Simulation summary

## hexagonal RuW2N (P-6m2)
PBEsol results
Debye temperature Θ_D from the average sound velocity: 465.7 K

## tetragonal InGd3O (P-4m2)
PBEsol results
Debye temperature Θ_D from the average sound velocity: 278.8 K

## TiMo2 (Cmcm)
PBEsol results
Debye temperature Θ_D from the average sound velocity: 391.7 K

## ZrPd2Au (I4/mmm)
HSE06 results
Debye temperature Θ_D from the average sound velocity: 314.3 K